First-principles data

[r2SCAN+U] MgFeF6 (P2_1/c): theoretical specific capacity for lithium insertion = 133 mAh/g, average voltage V_ave on Li uptake = 6.32 V